First-principles data

Q: What does AMSET without the carriers' screening of phonons (r2SCAN's bands fitted to HSE06's, with spin-orbit coupling) give for CeBa$_{3}$Se$_{7}$ [No. 44]?
A: The fraction of electron scattering due to polar phonons in the pure crystal at 600 K is 95 %, the n-type power factor anisotropy at 600 K (AMSET, best-axis peak over worst-axis value at the same doping) is 3.6, the AMSET power factor at 600 K and optimal electron doping along the most favourable axis is 0.7 μW/(cm K²), the n-type electrical conductivity from AMSET at a carrier density of 10¹⁹ cm⁻³ and T = 600 K is 0.00 S/cm and the μ$_{e}$ (n = 10¹⁹ cm⁻³, 600 K, AMSET) is 0.0 cm² V⁻¹ s⁻¹.